With HSE06 hybrid DFT, we obtain for calcium metavanadate (Pbcn) a calculated energy gap of 3.83 eV.
Calculations on CrSi4P4 (P1) with r2SCAN meta-GGA yield a Cr 3d PDOS at EF (states/eV/Cr atom) of 0.91, a Si 3p PDOS at EF (states/eV/Si atom) of 0.11 and a P 3p PDOS at EF (states/eV/P atom) of 0.064.